Calculated properties

O$_{2}$V (space group Pnma) | PBE | density ρ 3.48 g/cm3 | E$_{hull}$ (compound itself excluded from the hull) 162 meV/atom | E$_{coh}$ per atom 6.08 eV/atom | density of states at the Fermi level 0.34 per eV per atom [expt.: density = 4 g/cm³ (paramontroseite, orthorhombic); O2V (monoclinic, P21/c): cohesive energy = 5.9241 eV per atom (0 K)]
LiPZn (space group R3m) | r2SCAN | density ρ 3.81 g/cm3 | E$_{hull}$ (compound itself excluded from the hull) 84 meV/atom | E$_{coh}$ per atom 2.72 eV/atom